Computed values

crystal	symmetry	system	method	remark	result
monoclinic Sc2Ti4O9	Cc	-	r²SCAN+U and HSE06	signs depend on the cell's orientation	piezoelectric strain coefficient (d31) -1.6 pC/N; piezoelectric strain coefficient (d32) 0.7 pC/N; piezoelectric strain coefficient (d33) 1.2 pC/N; piezoelectric strain coefficient (d35) 0.7 pC/N
orthorhombic LaRh2Bi	Pnma	-	r2SCAN meta-GGA	-	colour CIELAB (L*) 75; colour CIELAB (a*) 6; colour CIELAB (b*) 5; colour CIELAB (C*) 8
hexagonal MnCo6As4	P-6m2	-	r2SCAN meta-GGA	-	nearest neighbours (Co–As) 2.26 Å; nearest neighbours (Mn–As) 2.77 Å
orthorhombic Y2AuAg	Amm2	-	HSEsol	-	density of states within about 0.2 eV of the Fermi level 0.615 states/eV per atom; mean Fermi velocity 4.095 10⁵ m/s
Fe6Zn2C	P4/mmm	-	r2SCAN meta-GGA	-	shear modulus 45 GPa
Li2CeYF8	I-4	-	r²SCAN+U	-	electrons per atom (filled shells, Ce 5d) 0.9; band centre from the valence band top (filled shells, Ce 5d) -6.43 eV; electrons per atom (filled shells, Ce 4f) 1.2; band centre from the valence band top (filled shells, Ce 4f) -0.33 eV; electrons per atom (filled shells, Y 4d) 0.9; band centre from the valence band top (filled shells, Y 4d) -6.44 eV
monoclinic KLa2NbO6	C2/m	temperature: 300 K	r2SCAN meta-GGA	-	median free path (heat carriers) 33 nm; median speed (heat carriers) 2.7 km/s; median lifetime (heat carriers) 11 ps
tetragonal TiRh4Al3	P4/mmm	neutral vacancy on the Al sublattice (site 3 of 3), 32-atom simulation cell	HSE06 hybrid DFT	-	density of states within about 0.4 eV of the Fermi level 0.238 states/eV per atom
tetragonal Ni9Sn2Ge	P4/mmm	-	r2SCAN meta-GGA	-	net moment 0.04 μB/atom
Sc3MgAg2	P4/mmm	-	DFT (PBEsol)	-	volume 20.4 Å³/atom
orthorhombic SrIrGa3	Cmcm	-	r2SCAN meta-GGA	-	energy of formation -0.58 eV/atom
monoclinic Be2Si2P3Sb	C2	in the unit cell of Be2Si2P3As	HSEsol	-	calculated band gap 1.12 eV
trigonal RbSrAcCl6	P-31c	-	r²SCAN+rVV10	-	electrons per atom (filled shells, Rb 4p) 6.0; band centre from the valence band top (filled shells, Rb 4p) -7.97 eV; electrons per atom (filled shells, Ac 6d) 1.5; electrons per atom (filled shells, Ac 5f) 0.5; band centre from the valence band top (filled shells, Ac 5f) -0.65 eV; electrons per atom (filled shells, Cl 3p) 5.6
Sr2Cu3O4Cl2	I4/mmm	at 600 K	r2SCAN meta-GGA	-	frequency below which heat is carried (50%) 63 cm-1; frequency below which heat is carried (90%) 297 cm-1
Ni3Au2CuSn2	Pm	-	HSE06 hybrid DFT	doubtful: it includes the strain energy of another functional's geometry	energy of formation -0.04 eV/atom
trigonal LaLuGeN2O2	P3m1	-	MACE-MPA-0 (machine-learned potential)	-	energy of formation -1.86 eV/atom
SrBi2O4	C2/m	Pb on Bi's site, site 4i at 0.42 0 0.73	r²SCAN+rVV10 with HSE06 band edges	-	zero phonon line (electron capture at charge 0) 2.52 eV; relaxation energy (electron capture at charge 0) 0.72 eV; mean phonon energy (electron capture at charge 0) 41 meV; lower bound on the Huang Rhys factor (electron capture at charge 0) 17.5; classical barrier to nonradiative capture (electron capture at charge 0) 1.13 eV; emission peak if radiative (electron capture at charge 0) 1.80 eV
orthorhombic Rh6Al5Si	Immm	-	r2SCAN meta-GGA	-	permittivity at 633 nm (ε1) 0.00; permittivity at 633 nm (ε2) 12
Ni2In-type SrF2	P63/mmc	holes	HSE06 + SOC	-	Seebeck coefficient at 900 K (doping 1e+18 per cm³) 839 μV/K; Seebeck coefficient at 900 K (doping 1e+19 per cm³) 640 μV/K; Seebeck coefficient at 900 K (doping 1e+20 per cm³) 442 μV/K; Seebeck coefficient at 900 K (doping 1e+21 per cm³) 247 μV/K
Pm-3m CoGa(110) on Pmc21 AlGaN2(100) [wurtzite (11-20)]	-	-	r²SCAN+rVV10 with HSE06 band edges	this method failed a lab check: a barrier's change between two metals on one substrate	electron barrier 2.15 eV; hole barrier 2.23 eV
tetragonal Y5Pd4Au	P4/mmm	-	r2SCAN meta-GGA	-	unscreened plasma energy of free electrons 5.67 eV; least unscreened plasma energy over polarisations 5.58 eV; lowest plasmon 11.24 eV; plasmonic quality −ε1/ε2 at 633 nm 0.89; sunlight absorbed by an opaque piece 38 %; daylight through a 10 nm film 54 %
monoclinic Hf2RhGa3	Cm	-	r2SCAN meta-GGA	-	nearest neighbours (Rh–Ga) 2.45 Å; nearest neighbours (Ga–Ga) 2.52 Å; nearest neighbours (Hf–Ga) 2.87 Å; nearest neighbours (Hf–Rh) 2.87 Å
glassy Hf16.3Si13Zr4O66.7	-	-	r2SCAN meta-GGA	a learned potential made the glass	static dielectric constant 11.085
tetragonal ZnBe15O16	P-4m2	at: X	r²SCAN, harmonic	-	lowest optical phonon at Γ (negative if imaginary) by r2SCAN 70 cm⁻¹; highest phonon at Γ without the LO shift by r2SCAN 1089 cm⁻¹; lowest phonon among the waves that double the cell (negative if imaginary) by r2SCAN 37 cm⁻¹; most imaginary phonon (negative, or 0 if there is none) by r2SCAN 0 cm⁻¹; top of the phonon spectrum by r2SCAN 1093 cm⁻¹; mean phonon frequency by r2SCAN 609 cm⁻¹